With HSE06 hybrid DFT, we obtain for CsF5Tl2Zn [I4/mcm, No. 140] a theoretical band gap of 4.2 eV.
With r2SCAN+rVV10, we obtain for the (110) Al4Sb2Te3 surface [Imm2, No. 44] a surface ionization potential (semilocal DFT) of 5.05 eV and a surface electron affinity Eea calculated with a semilocal XC functional of 3.84 eV.
With r2SCAN+rVV10, we obtain for La6AgTe5 [C2/m] a bulk modulus K of 58 GPa.
Calculations on the interface of SrGe0.25Sn0.75O3 with K0.5Ag0.5Ta0.75Sb0.25O3, (001) orientation, at the in-plane lattice constant of K0.5Ag0.5Ta0.75Sb0.25O3 with a dielectric-dependent hybrid + SOC (remark: this method failed a lab check: barrier for electrons) yield an Ec(second layer) - Ec(first layer) of 0.167 eV.
Calculations on C3H8AgN5S3 [C2/c, No. 15] with r2SCAN+rVV10 yield a theoretical band gap of 3.6 eV.
Calculations on ClMoO4Tb [C2/m, No. 12] with r2SCAN meta-GGA yield a G of 23.0 GPa, a Young's modulus E of 63.0 GPa, a Poisson's ratio of 0.37, a ρ of 4.83 g/cm^3, a bulk modulus of 79.3 GPa and an A^U of 5.9.
With r2SCAN+rVV10, we obtain for a film of F-43m AlSb(110) on R3c Ag3AsS3(11-20) a work of separation of 0.76 J/m², a minimum distance across the interface d_min of 2.30 Å and an interfacial dipole energy of 0.34 eV.
Calculations on positive charge carriers (holes) in Ca4GeSi [R-3m, No. 166] with r2SCAN + SOC (remark: The undoped crystal's own electrons and holes change the coefficient by 10 μV/K or more up to 10¹⁹ per cm³ at 600 K and up to 10²⁰ at 900 K, and the second set's often at heavier doping and lower temperature too. Those values, of which some even have their sign reversed, hang on the gap, and on giving electrons and holes the same relaxation time. r2SCAN usually makes a gap too narrow) yield an absolute Seebeck coefficient S(T = 900 K) at doping level N = 1e+18 cm⁻³ of -338 uV/K, an absolute Seebeck coefficient S(T = 900 K) at doping level N = 1e+19 cm⁻³ of -133 uV/K, an absolute Seebeck coefficient S(T = 900 K) at doping level N = 1e+20 cm⁻³ of 475 uV/K and an absolute Seebeck coefficient S(T = 900 K) at doping level N = 1e+21 cm⁻³ of 318 uV/K.
With DD-RSH-CAM, we obtain for N vacancy in CuC3NH4I [P-1] a (0/-) level relative to the valence band maximum of 2.25 eV and a (0/-) level's depth below the conduction band minimum of 1.11 eV.
Calculations on Hf2S3TaTe3 [Cm, No. 8] with rVV10 yield a formation energy per atom of -1.0 eV per atom.
Calculations on Se3Ta2 [P2_1/m, No. 11] with r2SCAN meta-GGA (remark: metallic, and in good metals electrons carry most of the heat) yield a bulk/shear modulus ratio of 1.54, a longitudinal speed of sound of 3.70 km/s, a shear-wave speed cs of 2.18 km/s, an average elastic wave velocity vm of 2.42 km/s, a Debye temperature TD of 264 K and a κL,min of 0.60 W/(m K).
With r2SCAN meta-GGA, we obtain for CuInS8V4 [I-4m2, No. 119] a bulk/shear modulus ratio of 2.24, a longitudinal speed of sound of 6.00 km/s, a shear-wave speed cs of 3.18 km/s, an average elastic wave velocity vm of 3.55 km/s, a Debye temperature TD of 400 K and a κL,min of 0.99 W/(m K).
Calculations on the Pm-3m PrMg(100)/P6_3/mmc MoSe2(0001) interface with r2SCAN+rVV10 with HSE06 band edges (remark: this method failed a lab check: a barrier's change between two metals on one substrate; 4f levels left out) yield an n-type SBH of 0.39 eV and a p-type SBH of 1.01 eV.
With optB88-vdW, we obtain for NiPtSi [P4/nmm, No. 129] a DOS near EF (about ±0.4 eV) of 0.183 states/eV per atom.
With MACE-MPA-0 (machine-learned potential), we obtain for Ba2O6PbTi [P4/mmm, No. 123] a Hill shear modulus of 69.61 GPa, an isotropic Young's modulus in the Voigt–Reuss–Hill (VRH) scheme of 175.7 GPa, a C11 of 218.3 GPa, a C12 of 74.49 GPa, a C13 of 74.49 GPa and a C33 of 225.0 GPa.
With r2SCAN+rVV10, we obtain for the (001) Cd5F5H6O7Tl surface [Pm, No. 6] (remark: may be polar) a surface energy γ of 0.8 J/m².